Compound & Symmetry & Case & Method & Remark & Result & experiment \\
\hline
La6Ag2O & P21/c, monoclinic & - & r²SCAN & - & Fermi-level density of states 0.85 per eV per atom & - \\
silicon carbide & I212121, orthorhombic & +0.5% biaxial strain in the (001) plane & PBEsol & - & lowest Γ-point phonon frequency excluding acoustic modes (imaginary reported as negative) 222.8 cm⁻¹ & - \\
titanic sulfate & R3, rhombohedral & - & r²SCAN & - & number of 3d electrons per titanium atom in filled states 2.0; Ti 3d-band center vs. VBM (occupied states) -4.20 eV; number of 3p electrons per sulfur atom in filled states 1.2; S 3p-band center vs. VBM (occupied states) -6.15 eV; number of 2p electrons per oxygen atom in filled states 4.8; O 2p-band center vs. VBM (occupied states) -2.98 eV & - \\
Ca2Lu3GaSi2O12 & I41/acd, tetragonal & (100) surface plane & r²SCAN & may be polar & surface energy 1.73 J/m^2 & - \\
strontium hexafluorogermanate & Fm-3m, cubic & -2.4% biaxial strain in the (111) plane & PBEsol & - & lowest Γ-point phonon frequency excluding acoustic modes (imaginary reported as negative) -41.77 cm⁻¹; mean high-frequency relative permittivity 1.884; isotropically averaged refractive index n(λ → ∞) 1.373; double refraction (ne − no) 0.010 & - \\
V & Im-3m & +0.75% uniaxial strain along [111] & AM05 & - & mean Fermi speed 4.051 10⁵ m/s; Drude ħω_p (rms average over x, y and z) 8.414 eV; ħω_p,ab 8.405 eV; intraband plasma frequency ωp (E ∥ c) 8.431 eV; direction-averaged ρλ 3.370 10⁻¹⁶ Ω m²; basal-plane ρλ 3.383 10⁻¹⁶ Ω m² & unstrained V (Im-3m): plasma energy = 4.92 eV (from infrared Drude fit, optical), plasma energy = 5.2 eV \\
Ge11Te8Se81 glass (at.%) & - & - & r2SCAN+rVV10 & a learned potential made the glass & mass density ρm 4.40 g cm⁻³ & - \\
Cu2Au6Al & Fmmm, orthorhombic & - & r²SCAN & - & mean atoms-in-molecules (AIM) basin volume for Cu 10.9 Å3; mean atoms-in-molecules (AIM) basin volume for Au 19.2 Å3; mean atoms-in-molecules (AIM) basin volume for Al 5.9 Å3 & - \\